With r²SCAN, we obtain for Br<sub>4</sub>Cl<sub>2</sub>Li<sub>3</sub>Sc [C2] a VB1–VB2 splitting of 0.13 eV.
With HSE, we obtain for Mn3O5F [Pmn21] a computed E<sub>g</sub> (one spin channel) of 3.54 eV.